Simulation summary

Zr4Ru7P6 (space group Im-3m, no. 229) by r2SCAN => ωp 1.71 eV, rms band velocity at the Fermi level 2.10 ×10⁵ m/s, product of resistivity and mean free path 41.7 ×10⁻¹⁶ Ω m²
SrLaCuGe3 (space group Fmmm) by r2SCAN => ωp 2.93 eV, rms band velocity at the Fermi level 4.16 ×10⁵ m/s, product of resistivity and mean free path 25.8 ×10⁻¹⁶ Ω m², minimum plasma frequency 1.94 eV, maximum plasma frequency 3.34 eV, product of resistivity and electron mean free path along the most favourable axis 19.7 ×10⁻¹⁶ Ω m²